MACE-MPA-0 (a learned potential that was trained on PBE), at its own relaxed structure and not DFT's predicts that orthorhombic VAu$_2$ intermetallic (space group #63) (remark: in space group I4/mmm) has a ΔE$_f$ of 0.02 eV atom⁻¹. hybrid DFT (HSE06) predicts that orthorhombic yttrium titanium tin oxide Y$_2$TiSnO$_7$ (space group #74) has a calculated E$_{gap}$ of 4.62 eV. DFT (r2SCAN) predicts that cubic LaIn$_7$ intermetallic (space group #225) has an unscreened free-carrier plasma energy ħω_p of 6.07 eV, a lowest plasmon energy ħω_pl of 11.39 eV, a −ε′/ε″ (633 nm) of 1.4, a solar absorptivity of the opaque material of 20 %, a daylight transmittance of a 10 nm film of 19 % and an average imaginary part of the interband relative permittivity (800–2500 nm) of 69. DFT (r2SCAN) gives rhombohedral ScHf$_3$Mo$_8$ intermetallic (space group #160) a D(E$_F$) of 0.54 per eV per atom. DFT (r2SCAN) gives the (130) face of orthorhombic strontium nickel arsenide SrNi$_5$As$_3$ (space group #63) (non-spin-polarized) a γ$_{surf}$ of 1.16 J/m2. DFT (r2SCAN) gives monoclinic IrSiTe (space group #14) a C44 of 89.3 GPa, a C55 of 83.0 GPa, a C66 of 109 GPa, a C15 of 8.6 GPa, a C25 of -19.0 GPa and a C35 of -22.4 GPa. DFT (r2SCAN) predicts that tetragonal HfTa$_3$Mo$_4$ intermetallic (space group #123) has a DOS at E$_F$ with SOC of 0.98 per eV per atom. DFT (r2SCAN) predicts that Pt9AuAl2 (space group P4/mmm) has a 5d-projected electron count per Pt site in the occupied bands of 9.0, a platinum 5d band centre (filled states only, Fermi level at zero) of -3.45 eV, a 5d-projected electron count per Au site in the occupied bands of 9.6, a gold 5d band centre (filled states only, Fermi level at zero) of -4.37 eV, a 3p-projected electron count per Al site in the occupied bands of 2.1 and an aluminum 3p band centre (filled states only, Fermi level at zero) of -5.09 eV.